Simulation summary

## α-Bi2Sn2O7 (space group #9), put: donor, on: anion, density: saturated, kelvin: 300, level: hse06-edges
py-sc-fermi, on r2SCAN's energies with HSE06's band edges results
remark: or more
E_CBM − EF (T = 300 K): 0.90 eV